crystal; symmetry; system; method; remark; result; experiment
HgZnSe2; P6_3mc; -; r²SCAN; -; "softest optical mode frequency at q = 0 (negative if unstable) 21.47 1/cm; directionally averaged lattice thermal conductivity κL at 300 K 1.482 W/(m K); κ_lat ⊥ c at 300 K 1.721 W/(m K); mean κ_lat of the monoisotopic crystal at T = 300 K 1.498 W/(m K)"; -
CaZn2WAs4; I-42m; -; HSE06; -; enthalpy of formation -0.15 eV per atom; -
Ta3MoCo2; Fmm2; -; r²SCAN; -; "shear modulus 94.0 GPa; Young modulus 250 GPa; Poisson's ratio σ 0.33; mass per unit volume 14 g/cc; B 247 GPa; A^U 0.22"; -
Ge (germanium); I4_1/a; (110) surface; r²SCAN; -; workfunction 4.65 eV; Ge (Fd-3m): work function = 4.5 eV (contact potential)
Au2SnGeBr6; R-3; -; r²SCAN; -; "softest optical mode frequency at q = 0 (negative if unstable) -45.65 1/cm; zero-frequency electronic refractive index (directional average) 2.551"; -
Zr2Ge; -; (100) film, about 8 Å thick, with Sn for the outermost Ge; HSE06; -; D(E) averaged from about 0.2 eV below to about 0.2 eV above EF 0.863 states/eV per atom; -
Pa-3 CoS2(100) on Pmc21 AlInN2(100) [wurtzite (11-20)]; -; -; r²SCAN+rVV10; -; "minimum interfacial distance 2.12 Å; potential step due to the interface dipole 0.29 eV"; -
ZnAl2Se4; I-4; Li on Zn's site; r²SCAN with HSE06 band edges; further charges may be stable; "number of unpaired spins in charge state 0 1; number of unpaired spins in charge state -1 0.00"; -
ZrNbV2Ge2; P4mm; -; PBEsol; -; "single-crystal elastic constant C33 345.3 GPa; single-crystal elastic constant C44 85.84 GPa; isotropically averaged Drude plasma energy 3.592 eV; bare in-plane plasma frequency ωp,ab 3.934 eV; intraband plasma frequency ωp (E ∥ c) 2.785 eV; ρ × λ (directional average) 16.08 10⁻¹⁶ Ω m²"; -
RhIrGe2; Pmn2_1; -; r²SCAN; -; enthalpy of formation -0.46 eV per atom; -
In2SnS; I-42d; hole carriers; HSE06 + SOC; -; "thermopower at 600 K for a doping level of 1e+18 cm⁻³ -138 uV/K; thermopower at 600 K for a doping level of 1e+19 cm⁻³ 307 uV/K; thermopower at 600 K for a doping level of 1e+20 cm⁻³ 289 uV/K; thermopower at 600 K for a doping level of 1e+21 cm⁻³ 131 uV/K"; -
La4NbAs2Te; P2/m; -; HSE12; without LO-TO splitting; highest Γ-point phonon frequency 182 1/cm; -
Cr5Rh6Ge; Immm; -; r²SCAN; -; "average Bader volume of Cr 10.3 Å^3; average Bader volume of Rh 16.6 Å^3; average Bader volume of Ge 12.2 Å^3"; -
NbCuZn; P21/m; -; r²SCAN; -; "C_abs/V of a small sphere in water (400–700 nm) 14 μm²/μm³; C_abs/V of a small sphere in water (700–1350 nm) 4.5 μm²/μm³"; -
ScNi2; Fd-3m; uniaxial strain ∥ [001]: -1%; r²SCAN-L; -; D(E) averaged from about 0.2 eV below to about 0.2 eV above EF 0.722 states/eV per atom; -
Mg2ZrCo9; R-3m; -; r²SCAN; -; "average Bader volume of Mg 5.5 Å^3; average Bader volume of Zr 14.0 Å^3; average Bader volume of Co 14.6 Å^3"; -
Ta12MoO33; C2; -; HSE06; -; calculated band-gap energy 3.73 eV; -
Cs2SnAs2Te6; P-3; -; r²SCAN+rVV10; -; "energy above the convex hull 49 meV atom⁻¹; cohesive energy of the solid 2.83 eV per atom; mass per unit volume 5.01 g/cc; SOC-corrected formation energy -0.451 eV per atom"; -
ScSn; I4_1/amd; -; r²SCAN; -; "real part of the dielectric constant at a wavelength of 633 nm 7.0; imaginary part of the dielectric constant at a wavelength of 633 nm 26"; -
K2PuSnTe4; P2/m; -; r²SCAN+rVV10; -; "free-carrier plasma frequency 1.58 eV; square root of the mean-square Fermi velocity 2.35 ×10⁵ m/s; figure of merit ρ0λ 50.9 ×10⁻¹⁶ Ω m²; minimum plasma energy ħω_p 0.33 eV; maximum plasma frequency 2.02 eV; ρλ product along the best axis 30.5 ×10⁻¹⁶ Ω m²"; -
ZrMn4Al; F-43m; -; r²SCAN; -; "C_abs/V of a small sphere in water (400–700 nm) 14 μm²/μm³; C_abs/V of a small sphere in water (700–1350 nm) 3.5 μm²/μm³"; -
KNbF6; P42/mcm; start: r²SCAN, carriers: electrons; G0W0 from r²SCAN; -; "me* (G0W0, lightest direction) 43.33 mₑ; assured G0W0 electron DOS effective mass 11.25 mₑ; electron complexity factor (G0W0) 0.6; assured electron Fermi-surface complexity factor Nv*K* at the G₀W₀ level 0.6"; -
AuAl; P4/nmm; (001) surface, 10.5 Å thin film; r²SCAN+D4; -; surface energy σ 1.13 J m⁻²; -
LaIrAuGe2; P4/nmm; -; r²SCAN; -; "EFG Vzz (La) 4.43 ×10²¹ V/m²; ηQ(La) 0.00; La quadrupolar coupling constant CQ (absolute value) 22.0 MHz; highest La NQR frequency 4.72 MHz"; -